Computed values

Crystal	Symmetry	Theory	Remark	Result
rhombohedral AlCuNCl	R3m, No. 160	PET-OMat-S (machine-learned potential)	-	unit cell volume (hexagonal axes, 12 atoms) 198.7 Å³
cubic BiPdDy	F-43m, No. 216	SevenNet-l3i5 (machine-learned potential)	not the ground state	unit cell volume (Z = 4) 304.8 Å³
monoclinic scandium pyrosilicate	P21/c, No. 14	MACE-MPA-0 (machine-learned potential)	-	unit cell volume 258.3 Å³; number of atoms in the cell 22; volume per atom 11.74 Å³
rhombohedral In4HgAs4O	R3m, No. 160	SevenNet-l3i5+D3(BJ) (machine-learned potential)	-	unit cell volume (hexagonal axes) 790.9 Å³; number of atoms in the cell 30; volume per atom 26.36 Å³
L12 hafnium trialuminide	-	r²SCAN	-	unit cell volume (4 atoms) 67.00 Å³
hexagonal FeCo	P-6m2, No. 187	MEAM (force field)	not the ground state	unit cell volume (2 atoms) 22.86 Å³
tetragonal strontium yttrium tantalate	I4/m, No. 87	r²SCAN	-	unit cell volume (Z = 2) 282.4 Å³
tetragonal NbAlPb2O6	P4/mmm, No. 123	PET-OMAD-S (machine-learned potential)	-	unit cell volume 121.4 Å³; number of formula units Z 1
monoclinic TiY2N2	Cm, No. 8	r²SCAN	-	unit cell volume (Z = 32) 2488 Å³; volume per atom 15.55 Å³
orthorhombic Au4Ca4AsP3	Fmm2, No. 42	r²SCAN+SOC	-	unit cell volume (48 atoms) 1023 Å³
monoclinic AlScLa2O6	C2/m, No. 12	SevenNet-0 (machine-learned potential)	-	unit cell volume 246.5 Å³; number of atoms in the cell 20
trigonal NiIr2Si2	P3m1, No. 156	GAM	-	unit cell volume 148.6 Å³; number of formula units Z 2; volume per atom 14.86 Å³
tetragonal MgPd	P4/mmm, No. 123	PET-MAD-S 1.6 (machine-learned potential)	doubtful: it relaxed to a cell whose proportions differ from the given one's by over 8%	unit cell volume 31.38 Å³; number of atoms in the cell 2; volume per atom 15.69 Å³
trigonal In11Si12AsSe36	P321, No. 150	HSE06+D3	-	unit cell volume (Z = 1) 1412 Å³
tetragonal AlW	P4/nmm, No. 129	r²SCAN	-	unit cell volume 61.24 Å³; number of atoms in the cell 4
Cs2ThI6	Fm-3m	r²SCAN	-	unit cell volume 1801 Å³; number of formula units Z 4
monoclinic LuLiO2	P21/m, No. 11	HSE	-	unit cell volume (8 atoms) 102.2 Å³
orthorhombic GaBAsSb	I212121, No. 24	HSE	-	unit cell volume (Z = 4) 322.5 Å³
cubic GaSrLiH6	F-43m, No. 216	r²SCAN+rVV10	-	unit cell volume (36 atoms) 395.3 Å³; volume per atom 10.98 Å³
hexagonal InNi6Sb	P-6m2, No. 187	vdW-DF2	-	unit cell volume (Z = 1) 113.9 Å³
cubic Rh3SmC	Pm-3m, No. 221	PBEsol+U	-	unit cell volume 71.75 Å³; number of atoms in the cell 5; volume per atom 14.35 Å³
tetragonal Cu2Ta	I4/mmm, No. 139	optB88-vdW	-	unit cell volume 84.39 Å³; number of atoms in the cell 6; volume per atom 14.07 Å³
cubic BiNiIn	F-43m, No. 216	r²SCAN	-	unit cell volume 260.3 Å³; number of formula units Z 4; volume per atom 21.69 Å³
trigonal MoWS2Te2	P3m1, No. 156	DFT-LDA	-	unit cell volume 119.7 Å³; number of atoms in the cell 6; volume per atom 19.95 Å³
orthorhombic Cd3Mg2SeSTe3	C2221, No. 20	GGA-PBEsol	-	unit cell volume 1215 Å³; number of formula units Z 4; volume per atom 30.37 Å³
aluminium	-	r²SCAN	-	unit cell volume (4 atoms) 63.81 Å³
tetragonal Ga2Zn2Ca	P4/nmm, No. 129	PET-OMAD-S (machine-learned potential)	-	unit cell volume 183.5 Å³; number of formula units Z 2
rhombohedral In2Hf3	R-3m, No. 166	GGA-PBEsol	-	unit cell volume (hexagonal axes, 15 atoms) 316.3 Å³
tetragonal TmTb3	I4/mmm, No. 139	r²SCAN	-	unit cell volume (8 atoms) 252.4 Å³
rhombohedral RhYH6	R-3m, No. 166	GGA-PBEsol	-	unit cell volume (hexagonal axes, 24 atoms) 189.2 Å³; volume per atom 7.885 Å³
rhombohedral V4Ba6SeS15	R3m, No. 160	r²SCAN	-	unit cell volume (hexagonal axes, 78 atoms) 2065 Å³
tetragonal GaAuRhBa2	P4/nmm, No. 129	r²SCAN	-	unit cell volume 312.7 Å³; number of atoms in the cell 10